Task: estimate the PBE+U result for Sc2CrO5 (Cmc21) (remark: another spin order may be lower).
Answer: magnetic moment 2.0 μB per formula unit

Q: What does WC give for Fe$_{14}$AlPb (Cmmm) (remark: another spin order may be lower)?
A: The magnetic moment is 29.49 μB per formula unit.

Q: What does vdW-DF-C09 give for cesium hexafluoroosmate(V) (R$\bar{3}$m) (remark: other calculations of this phase find no net moment)?
A: The magnetic moment is 3.00 μB per formula unit.

Q: What does r2SCAN+rVV10 give for WOI$_{4}$ (I4/m)?
A: The magnetic moment is 0.00 μB per formula unit.

Task: estimate the r2SCAN+rVV10 result for TiTe (Pnma).
Answer: magnetic moment 0.00 μB per formula unit

Task: estimate the PBEsol+SOC result for FeAu$_{3}$ (I4/mmm) (remark: another spin order may be lower).
Answer: magnetic moment 3.20 μB per formula unit

Q: What does HSE06 give for CoPdNi2 (I-4m2) (remark: doubtful: the cells may be in different spin or electronic states, so their differences needn't come from the stated change; another spin order may be lower)?
A: The magnetic moment is 4.17 μB per formula unit.

Q: What does PBE give for bismuth arsenate (I4$_{1}$/amd)?
A: The magnetic moment is 0.00 μB per formula unit.

Task: estimate the r2SCAN result for Pa$_{2}$C$_{2}$Te (P$\bar{3}$m1).
Answer: magnetic moment 0.00 μB per formula unit

Q: What does r2SCAN+U give for Mn$_{2}$Fe$_{3}$W(PO$_{4}$)$_{6}$ (R3)?
A: The magnetic moment is 4.00 μB per formula unit.

Task: estimate the LDA result for SrGa3Ge (I4mm).
Answer: magnetic moment 0.00 μB per formula unit

Q: What does r2SCAN give for Ba$_{6}$Y$_{6}$RhPd$_{24}$Zn$_{8}$ (Pm$\bar{3}$m)?
A: The magnetic moment is 0.00 μB per formula unit.

Q: What does r2SCAN+rVV10 give for Tl2InPaSe4 (P2/m)?
A: The magnetic moment is 0.00 μB per formula unit.

Task: estimate the r2SCAN+rVV10 result for triiron tetraselenide (C2/m) (remark: other calculations of this phase find no net moment).
Answer: magnetic moment 4.34 μB per formula unit

Task: estimate the HSE06 result for SrAlBO$_{4}$ (P6$_{3}$).
Answer: magnetic moment 0.00 μB per formula unit

Task: estimate the r2SCAN+rVV10 result for PdBr$_{2}$Cl (Immm).
Answer: magnetic moment 0.00 μB per formula unit